Simulation summary

Mn2Ti2CSi2 (I4/mmm) by DFT (PBEsol) -> formation energy -0.6 eV/atom
GeIrF6 (P3) by SevenNet-0 (machine-learned potential) -> formation energy -1.7 eV/atom
SnNi4Mn (C2/m) by r2SCAN meta-GGA -> formation energy -0.1 eV/atom
MoVSe4 (P-6m2) by rVV10 -> formation energy -0.6 eV/atom
Hg2Mg2TeSe3 (Cm) by r2SCAN meta-GGA -> formation energy -0.8 eV/atom
Ga3ZrSc (Cmcm) by r2SCAN meta-GGA -> formation energy -0.6 eV/atom
Cu5BO3Se (P1) by r²SCAN+rVV10 -> formation energy -0.9 eV/atom
NbTaC2 (R-3m) by r2SCAN meta-GGA -> formation energy -0.7 eV/atom
NaMgScWO6 (P21) by r2SCAN meta-GGA -> formation energy -2.9 eV/atom
GaInSc6 (Fm-3m) by r2SCAN meta-GGA -> formation energy -0.3 eV/atom
H4B2O4 (P21/c) by B3LYP (remark: it relaxed far from the starting structure) -> formation energy -1.5 eV/atom; vs observed: H4B2O4 (phase not stated): formation enthalpy -1410 kJ/mol (single crystal, 298.15 K, solution reaction calorimetry)
HfSb2 (P4/nmm) by vdW-DF-cx -> formation energy -0.4 eV/atom
Zn2La4O (I4/mmm) by GAM (remark: doubtful: it includes the strain energy of another functional's geometry) -> formation energy -0.6 eV/atom
Sn2NiCoCu (P3m1) by RPA@r²SCAN -> formation energy 0.0 eV/atom
Ca3Si2As4 (C2/c) by r2SCAN meta-GGA -> formation energy -1.0 eV/atom
BeMgSe2 (I-42d) by DFT-LDA (remark: doubtful: it includes the strain energy of another functional's geometry) -> formation energy -1.0 eV/atom
Al2AuPt3Y2 (P3m1) by TM (remark: doubtful: it includes the strain energy of another functional's geometry) -> formation energy -1.0 eV/atom
Sc3CuZn3Si2 (P-62m) by DFT (PBEsol) -> formation energy -0.6 eV/atom
ZnCuRb2F6 (I4/mmm) by r2SCAN meta-GGA -> formation energy -2.6 eV/atom
BaCa11(O2)6F12 (P1) by r2SCAN meta-GGA -> formation energy -3.2 eV/atom
PdRhAl4 (P4/mmm), 1 + 1 superlattice by MACE-MPA-0 (machine-learned potential) -> formation energy -0.6 eV/atom
RhGe4P4 (P1) by r2SCAN meta-GGA -> formation energy -0.2 eV/atom
AlInTi2 (I-4m2) by DFT (PBEsol) -> formation energy -0.3 eV/atom
BiAgCu (P63mc) by DFT (PBEsol) -> formation energy 0.2 eV/atom
Al2Cu2PtIrHf2 (P-4m2) by DFT (PBEsol) -> formation energy -0.7 eV/atom
In2Al (I4/mcm) by r2SCAN meta-GGA -> formation energy 0.1 eV/atom
FeAgRbF6 (Pnma) by r²SCAN+U -> formation energy -2.3 eV/atom
InCaSb (P4/nmm) by vdW-DF-cx -> formation energy -0.6 eV/atom
Sr8S2Te5Se (Immm) by DFT (PBEsol) -> formation energy -1.8 eV/atom
Al2PtTi (P4/mmm) by MS-PBEl -> formation energy -0.8 eV/atom
Al4CdPdY2 (Amm2) by r2SCAN meta-GGA -> formation energy -0.6 eV/atom
Zn3BeS4 (P-43m) by SCAN+rVV10 -> formation energy -1.0 eV/atom